Calculated properties

- rocksalt SrS: revPBE m$_h$* (harmonic average over directions) 0.569 m_e
- hexagonal GaInSSe (P6$_3$mc), nanosheet, 2 monolayers: MACE-MPA-0+D3(BJ) (machine-learned potential) cleaving energy 0.28 J m-2
- Pt2Al3 (P-3m1), at 20 GPa: MEAM (force field) volume 14.8 Å³ per atom
- InSnCl3 (Cmcm): r²SCAN+rVV10 volume 28.9 Å³ per atom
- cubic KRbTe (F-43m): HSE06@PBE computed band gap 2.79 eV
- Sb2S3 (C2/m), sheet, 3 layers: PBE+D3(BJ) cleaving energy 0.31 J m-2
- monoclinic NaSb (P2$_1$/c): HSE06 computed smallest direct gap 1.09 eV, computed E$_g$ (with SOC) 0.89 eV, crystal density 4.03 g cm⁻³, decomposition energy (negative if stable) -32 meV atom⁻¹; vs expt.: band gap 0.82 eV, density 4.03 g/cm³ (monoclinic, calculated from crystal structure)
- orthorhombic Ni$_2$ReZrB$_2$ (Cmmm): r2SCAN volume 11.4 Å³ per atom
- tetragonal Ge$_2$SiC (P-4m2), +3% (001) biaxial strain, out-of-plane dimension fixed: r2SCAN mean nearest-neighbour (NN) spacing 2.195 Å, minimum first-shell distance around Ge 2.142 Å, distance from Ge to its farthest first-shell neighbor 2.357 Å
- cubic MoTi (Pm-3m): EAM (force field) Voigt–Reuss–Hill shear modulus 85.56 GPa, polycrystalline Young's modulus (Hill) 221.2 GPa, elastic constant C$_{11}$ 265.4 GPa, elastic constant C$_{12}$ 134.1 GPa, elastic constant C$_{44}$ 102.1 GPa, ν$_{VRH}$ 0.293
- orthorhombic Ni$_4$AcLaP$_4$ (Cmmm): r2SCAN K$_0$ 112 GPa
- tetragonal Ir$_5$Fe (P4/mmm), double counting: fixed, kelvin: 600: PBEsol+DMFT at 600 K with a fixed double counting, paramagnetic DMFT-calculated electronic gap of the paramagnet 0.0 eV, DMFT mass enhancement 1.9, Sommerfeld coefficient γ per formula unit from DMFT 31.0 mJ/(mol K²), max. long-lived local moment m$_z$ (DMFT, PM phase) 1.6 Bohr magnetons, largest single-axis instantaneous local moment from dynamical mean-field theory 2.31 Bohr magnetons
- K2Be2GeSe (Imm2): HSE06 computed band gap 0.87 eV
- tetragonal Ga$_3$Cr$_5$ (I4/mcm): PBEsol crystal density 7.70 g cm⁻³, total DOS at the Fermi energy 0.39 per eV per atom
- triclinic NaAuI$_4$O$_{12}$ (P1): r²SCAN, static, by perturbation theory d$_{powder}$(ω = 0) 8.10 pm/V, static-limit second-order nonlinear coefficient d for identical polarisations at the optimum orientation 16.00 pm/V
- monoclinic NiCoO$_5$P (C2/c): r²SCAN+U crystal density 4.50 g cm⁻³
- NiBaO2 (Cmcm): an independent-particle absorption spectrum (r²SCAN+rVV10, shifted to HSE06's gap) birefringence at 589 nm 0.357, n at 589 nm 2.23, computed absorption onset relative to the band gap 0.22 eV
- tetragonal TlHF$_2$ (I4/mcm): r²SCAN+rVV10 computed band gap 3.63 eV
- triclinic Cd$_2$Au$_9$ (P-1): r2SCAN volume 17.9 Å³ per atom
- tetragonal ZnTl$_2$GeTe$_4$ (I-42m): r²SCAN with spin-orbit coupling signed inversion gap at the r2SCAN level (positive if normal, negative if inverted) 1.05 eV
- LiH (P63/mmc): r2SCAN decomposition energy (negative if stable) 23 meV atom⁻¹
- tetragonal ReTaTi$_2$ (I4/mmm): r2SCAN crystal density 11.74 g cm⁻³, atomisation energy per atom 6.46 eV/atom, total DOS at the Fermi energy 0.81 per eV per atom
- cubic Cd$_4$MgCa (F-43m), wavelength: 300, thickness: 10: PBEsol chroma 1, flat-surface absorptance averaged over the solar spectrum 20 %, luminous transmittance in daylight (10 nm film) 23 %, width of the photon-energy interval showing hyperbolic behaviour 0.00 eV, difference in %R between polarizations (λ = 300 nm) 0 points
- rocksalt RbF (Fm-3m): PBEsol (remark: doubtful) m$_h$* (harmonic average over directions) 2.735 m_e
- gallium-doped germanium grown at 900 °C with a dopant concentration of 10^20.03 cm⁻³: VASP (PBEsol) log10 hole carrier concentration (cm-3) 20.03, common logarithm of the solubility per cubic centimeter 20.96, chemical-potential supersaturation -0.716 eV
- Si, doped with 10^18.4 cm⁻³ Ga, grown at 850 °C: our DFT code (r²SCAN) log10 hole carrier concentration (cm-3) 18.28, acceptor ionisation energy 0.0398 eV, chemical-potential supersaturation -0.537 eV
- Sr2NiRhO6 (P1): r2SCAN maximum atomic magnetic moment μ$_{max}$ 1.56 Bohr magnetons, magnetization 0.00 T, E(lowest non-FM order) − E(FM) -9.1 meV per magnetic atom
- Mo2Ga2C (P-3m1): r2SCAN ΔE$_f$ 0.01 eV/atom
- orthorhombic La$_3$Ca$_3$Sb$_4$ (Pmc2$_1$): r2SCAN computed band gap 0.00 eV
- monoclinic CuAgO$_2$ (C2/m): HSE06 with spin-orbit coupling offset of the lowest direct bandgap above the fundamental bandgap (HSE06 hybrid functional with spin–orbit interaction) 0.37 eV
- rhombohedral ordered Ba$_{0.5}$Ca$_{0.5}$O (R-3m): r2SCAN ΔE$_f$ -2.89 eV/atom
- HF + O=C(O)C(F)F (270 °C, 15000 Pa): PySCF (B3LYP, small basis) (remark: the pressure is the additive's, beside 1,000 Pa of HF) fractional contribution of the additive to the nitride etch rate 0.65, energy of the additive-mediated transition state on the oxide surface 0.08 eV, log10 etch rate (nitride, nm/min) -1.52, log₁₀ of the nitride selectivity S$_{nitride}$ 2.12